r²SCAN with spin–orbit coupling run on NaLi2AsO4 (space group No. 31), hole carriers (remark: The holes are so heavy that they may hop rather than move in bands, which the calculation assumes) finished: Seebeck coefficient at 900 K (doping 1e+18 per cm³) = 900 μV/K, Seebeck coefficient at 900 K (doping 1e+19 per cm³) = 702 μV/K, Seebeck coefficient at 900 K (doping 1e+20 per cm³) = 504 μV/K, Seebeck coefficient at 900 K (doping 1e+21 per cm³) = 307 μV/K